Calculated properties

compound & space group & system & functional & result & observed \\
\hline
Cu$_2$HgGeTe$_4$ & P2$_1$/m, No. 11 & - & r2SCAN+rVV10 & shear modulus 18 GPa; Young's modulus 46 GPa & - \\
rock-salt LiH & - & - & r2SCANh & elastic constant C33 84.1 GPa; elastic constant C44 52.1 GPa; elastic constant C66 52.1 GPa & C44 45.01 GPa (single crystal, 298 K, natural Li isotopes, adiabatic) \\
Cs$_2$Tl$_3$F$_5$ & C2/m, No. 12 & - & r2SCAN & electrons per atom (filled shells, Cs 5p) 5.9; band centre from the valence band top (filled shells, Cs 5p) -6.77 eV; electrons per atom (filled shells, Tl 6s) 1.8; band centre from the valence band top (filled shells, Tl 6s) -2.97 eV; electrons per atom (filled shells, Tl 6p) 0.6; band centre from the valence band top (filled shells, Tl 6p) -3.23 eV & - \\
Rb$_3$Sc$_3$Po$_2$Se$_4$ & C2/m, No. 12 & neutral point defect $\mathrm{V_{Se}}$ & r2SCAN & change of the net moment by a vacancy 1.15 μB & - \\